DFT results

DFT-LDA gives PbSnSTe [R3m, no. 160] a unit cell volume (hexagonal axes, Z = 3) of 327.8 Å³ and a volume per atom of 27.32 Å³.

r2SCAN meta-GGA predicts that Cu₂TiO₄ [P2/m, no. 10] has a unit cell volume of 739.2 Å³ and a number of atoms in the cell of 70.